At the MS2 level, TiSiC2 [P3m1] (+0.75% uniaxial strain along [11-20]) (remark: doubtful: the k-points may have missed a band edge, or a crossing of bands) shows an effective mass of electrons of 0.31 m0.